{"formula": "ThSbTe", "sg": "P4/nmm, no. 129", "case": "pair: Sb Te", "xc": "PET-MAD, in a cluster expansion on structures that the potential relaxed and DFT didn't", "disordering temperature by a learned potential's cluster expansion [K]": 2943, "share of antisites at 1000 K by a learned potential's cluster expansion [%]": 1.6, "ordering energy by a learned potential's cluster expansion [meV per atom]": 117}
{"formula": "GeAsTe", "sg": "R3m", "case": "pair: As Ge", "xc": "PET-MAD, in a cluster expansion on structures that the potential relaxed and DFT didn't", "disordering temperature by a learned potential's cluster expansion [K]": 2148, "share of antisites at 1000 K by a learned potential's cluster expansion [%]": 5.5, "ordering energy by a learned potential's cluster expansion [meV per atom]": 90}
{"formula": "Li2PdAu", "sg": "I4/mmm, no. 139", "case": "pair: Au Pd", "xc": "PET-MAD, in a cluster expansion on structures that the potential relaxed and DFT didn't", "disordering temperature by a learned potential's cluster expansion [K]": 430, "temperature of full disorder by a learned potential's cluster expansion [K]": 460, "share of antisites at 1000 K by a learned potential's cluster expansion [%]": 50, "ordering energy by a learned potential's cluster expansion [meV per atom]": 20}
{"formula": "Ba3Pt2Bi2I", "sg": "R-3m, no. 166", "case": "pair: Bi Pt", "xc": "PET-MAD, in a cluster expansion on structures that the potential relaxed and DFT didn't", "disordering temperature by a learned potential's cluster expansion [K]": 2093, "temperature of full disorder by a learned potential's cluster expansion [K]": 2235, "share of antisites at 1000 K by a learned potential's cluster expansion [%]": 0.0, "ordering energy by a learned potential's cluster expansion [meV per atom]": 84}